(100) ScSeS surface in P$\bar{1}$, #2, film thickness 11.2 Å; HSE; surface energy σ 0.66 J/m2
TaCo$_{2}$B$_{4}$ in Immm, #71; SevenNet-0 (machine-learned potential); bulk modulus 271 GPa
clinopyroxene CaZnGe$_{2}$O$_{6}$, point defect N$_\text{O}$, Wyckoff position 8f (0.14, 0.03, 0.02); r2SCAN with HSE06 band edges; ZPL (e⁻ capture at q = 0) 2.73 eV; relaxation energy for electron capture in charge state 0 1.37 eV; average phonon energy for electron capture in charge state 0 54 meV; lower bound on the Huang–Rhys factor S for electron capture in charge state 0 25.2; classical CC-diagram barrier to nonradiative electron trapping by a defect of charge 0 0.34 eV; luminescence band maximum for radiative capture of an electron by the defect with charge 0 1.37 eV
orthorhombic In2Se3 in Imm2, No. 44, dysprosium-on-indium substitution; HSE (remark: 4f levels left out); (0/+) donor level above the valence band 0.01 eV; (0/+) donor level below the conduction band 1.13 eV
beta-magnesium arsenide; HSE; heat of formation -0.72 eV per atom [measured: Mg3As2 (phase not stated): formation enthalpy = -371.5 kJ/mol (298 K)]
Nb$_{2}$Cr$_{4}$Si$_{5}$ in Ibam, #72; r²SCAN; bulk modulus 168 GPa
Sb$_{2}$O$_{5}$ (antimony(V) oxide) in C2/c, #15; r²SCAN; 5s-projected electron count per Sb site in the occupied bands 0.7; centroid of the occupied Sb 5s PDOS (E$_{VBM}$ = 0) -8.43 eV; 5p-projected electron count per Sb site in the occupied bands 1.1; centroid of the occupied Sb 5p PDOS (E$_{VBM}$ = 0) -4.90 eV; 2p-projected electron count per O site in the occupied bands 5.0; centroid of the occupied O 2p PDOS (E$_{VBM}$ = 0) -2.47 eV
Ba$_{3}$Pt$_{2}$Zn$_{4}$ in C2/m, #12; r²SCAN; interband contribution to ε$_{2}$ at 3 eV 9.1; interband contribution to ε$_{2}$ at 5 eV 4.1
gamma-germanium(IV) nitride, point defect Ga$_\text{Ge}$, Wyckoff position 8a at (0.12, 0.12, 0.12), chemical potentials set by the host's decomposition phases; r2SCAN with HSE06 band edges (remark: further charges may be stable); defect formation energy of the -1 charge state for E$_{F}$ at the valence band edge 2.68 eV
(ZnO)$_{0.447}$(SnO$_{2}$)$_{0.376}$(In$_{2}$O$_{3}$)$_{0.176}$ glass; r2SCAN+rVV10 (remark: a learned potential made the glass); density (d) 6.440 g/cm3; E-modulus 109.409 GPa; avg. CN of cations 5.236; mean bond distance 2.077 Å; formation energy relative to the pure elements -1.713 eV per atom
Ba2BiO3F in P4/nmm; GGA-PBEsol; direction-averaged hole mass m$_{h}$ (harmonic mean) 0.251 mₑ
(001) Zn$_{2}$Sn$_{2}$Sb$_{3}$N surface in C2, #5; r²SCAN; surface energy σ 0.37 J/m2
PdCuAu$_{6}$ in P4/mmm, #123; r²SCAN; 4d-projected electron count per Pd site in the occupied bands 9.5; normalized first moment of the occupied Pd 4d projected density of states about E$_{F}$ -2.10 eV; 3d-projected electron count per Cu site in the occupied bands 9.8; normalized first moment of the occupied Cu 3d projected density of states about E$_{F}$ -2.24 eV; 5d-projected electron count per Au site in the occupied bands 9.8; normalized first moment of the occupied Au 5d projected density of states about E$_{F}$ -4.33 eV
Mn2VO6 in P42/mnm, at 600 K; r2SCAN+U; lattice thermal conductivity κ$_{L}$ 12 W m-1 K-1; phonon thermal conductivity of the isotopically pure crystal 12 W m-1 K-1; κ$_{lat}$ (grain size 100 nm) 8.9 W m-1 K-1; phonon thermal diffusivity 3.0 mm²/s; volumetric heat capacity at constant volume 3.97 MJ/(m³ K); heat-capacity-weighted anharmonic phonon linewidth as a percentage of frequency 2.3
ZrTaGa$_{4}$ in P6/mmm, #191; PET-OMat-S (machine-learned potential); lowest optical-branch frequency at the BZ center (negative for an imaginary mode) 58.07 cm⁻¹
Co4Zn3 in I4/mmm; r²SCAN; reflectivity at 450 nm 54 %; reflectivity at 550 nm 66 %; reflectivity at 633 nm 67 %; reflectivity at 650 nm 67 %
Cs$_{2}$RbPb$_{2}$Cl$_{7}$ in I4/mmm, #139; r2SCAN+rVV10; 6p-projected electron count per Pb site in the occupied bands 1.3; 3p-projected electron count per Cl site in the occupied bands 5.6; centroid of the occupied Cl 3p PDOS (E$_{VBM}$ = 0) -2.60 eV
P63mc CdBr2(0001) [4H polytype] on F-43m GaAs(111)B; r2SCAN+rVV10; separation work 0.219 J/m2; shortest interfacial contact distance 2.72 Å; interface dipole -0.719 eV
SrVTeO6 in P-31c, No. 163, at 300 K; r²SCAN; lattice thermal conductivity along the a axis within a single 100 nm grain 3.2 W m-1 K-1; intragranular κ$_{lat}$ along the b axis (grain size 100 nm) 3.2 W m-1 K-1; phonon thermal conductivity in the c direction inside one 100 nm grain 1.8 W m-1 K-1
Cu2HgSiS4 in Pmn21; r²SCAN (remark: without LO-TO splitting); ω$_{max}$(Γ) 518 cm⁻¹
Fe$_{2}$Sb in P4/nmm, #129; r²SCAN; heat of formation 0.04 eV per atom
In$_{4}$NPAs$_{2}$ in P3m1, #156; r²SCAN; unit-cell edge length a 4.088 Å; unit cell dimension c 13.47 Å; theoretical density 5.574 g/cm3; mean nearest-neighbour distance 2.438 Å; shortest bond length from In to its first coordination sphere 2.165 Å; longest In bond length in the first coordination shell 2.646 Å
Ca$_{4}$S$_{3}$Se in P4/mmm, #123; HSE; theoretical minimum direct band gap 3.264 eV
Ca2OsBiO6 in R-3, -1% biaxial strain in the (0001) plane; optB88-vdW; total magnetic moment per atom 0.29 μ_B/atom
WCo$_{2}$Pt in I$\bar{4}$m2, #119; r²SCAN; total magnetic moment per atom 0.65 μ_B/atom
SiPCl in P3m1, #156; r²SCAN; volume per atom 23.6 Å³ per atom
Ti2CuSn in P4/mmm; r²SCAN; small-sphere absorption in water over the 400–700 nm range 16 μm²/μm³; small-sphere absorption in water over the 700–1350 nm range 5.3 μm²/μm³
K$_{2}$Cd(SeO$_{3}$)$_{2}$ in R$\bar{3}$m, #166, point defect O$_\text{i}$; r2SCAN with HSE06 band edges (remark: further charges may be stable); (0/+) donor level above the valence band 0.78 eV; (0/+) donor level below the conduction band 4.69 eV; (2-/-) double acceptor level above the valence band 3.91 eV; (2-/-) double acceptor level below the conduction band 1.56 eV
Rb$_{2}$NbI$_{4}$Cl$_{2}$ in C2/m, #12; r2SCAN+rVV10; average Rb Bader charge 0.85 e; average Nb Bader charge 1.87 e; average I Bader charge -0.58 e; average Cl Bader charge -0.63 e
BaFe2S4 in P4/nbm; r²SCAN; volume per atom 24.9 Å³ per atom
Nd$_{4}$Ni$_{3}$O$_{8}$ in I4/mmm, #139; r2SCAN+U shifted to the HSE06 gap (remark: 4f levels left out); theoretical absorption onset relative to the band gap 0.34 eV
Ni$_{3}$Cu in Cmmm, #65; r2SCAN + SOC; spin magnetisation 0.53 T